Computed values

According to r²SCAN, tetragonal MgLiSbO<sub>4</sub> [P4<sub>1</sub>22] has a compression modulus of 119 GPa.
According to r²SCAN, GdYMn2Fe2Si4 [C222] (remark: doubtful) has a compression modulus of 105 GPa.
At the r²SCAN+rVV10 level, cubic InRuCoZr [F-43m] shows a compression modulus of 159 GPa.
At the r²SCAN level, orthorhombic Fe<sub>2</sub>Sc<sub>3</sub>Ge<sub>3</sub> [Cmcm] shows a compression modulus of 102 GPa.
At the r²SCAN+rVV10 level, triclinic C<sub>30</sub>H<sub>18</sub>O<sub>6</sub> [P-1] shows a compression modulus of 12 GPa.
At the r²SCAN level, tetragonal NpY<sub>2</sub>S<sub>3</sub> [I4/mmm] shows a compression modulus of 95 GPa.
At the r²SCAN level, rhombohedral BiTi<sub>6</sub>N [R-3m] shows a compression modulus of 135 GPa.
According to r²SCAN+rVV10, triclinic C<sub>9</sub>H<sub>10</sub>Br<sub>2</sub>N<sub>2</sub>O<sub>3</sub> [P-1] has a compression modulus of 12 GPa.
At the r²SCAN+U level, monoclinic CaTiVP<sub>3</sub>O<sub>12</sub> [Cc] shows a compression modulus of 136 GPa.
According to r²SCAN, Zr2Zn2GaAl [P-6m2] has a compression modulus of 119 GPa.
Experiment gives UAsSe (P4/nmm) a bulk modulus of 99 GPa. According to PET-OMat-S (machine-learned potential), UAsSe [P4/nmm] has a compression modulus of 78 GPa.
According to HSE06, tetragonal Sn<sub>2</sub>Au<sub>2</sub>Ba [I4/mmm] has a compression modulus of 61 GPa.
According to r²SCAN+rVV10, monoclinic C<sub>18</sub>H<sub>30</sub>O<sub>24</sub>Zn<sub>3</sub> [C2] has a compression modulus of 40 GPa.
According to r²SCAN, V2Mo3 [R-3m] has a compression modulus of 243 GPa.
At the r²SCAN level, W2B3 [Imm2] shows a compression modulus of 342 GPa.
According to r²SCAN+U, triclinic Ni<sub>4</sub>Mo<sub>4</sub>O<sub>19</sub> [P1] has a compression modulus of 51 GPa.
At the r²SCAN level, hexagonal Al<sub>2</sub>Pd<sub>4</sub>ScY [P-6m2] shows a compression modulus of 121 GPa.
At the HSE06 level, monoclinic NbB<sub>4</sub> [C2/m] shows a compression modulus of 260 GPa.
At the r²SCAN level, orthorhombic NiFe<sub>3</sub>V<sub>12</sub> [Pmmm] shows a compression modulus of 177 GPa.
According to r²SCAN+rVV10, LiCu2SbS4 [I-4] has a compression modulus of 61 GPa.
According to r²SCAN, MnSn3S6 [P21/m] has a compression modulus of 44 GPa.
According to GGA-PBEsol, tetragonal TiYS [P4/nmm] has a compression modulus of 98 GPa.
At the r²SCAN level, tetragonal Rh<sub>4</sub>MgSr<sub>2</sub>Sb<sub>3</sub> [P-4m2] shows a compression modulus of 100 GPa.
According to SevenNet-l3i5 (machine-learned potential), tetragonal FeWV<sub>6</sub> [P4/mmm] has a compression modulus of 192 GPa.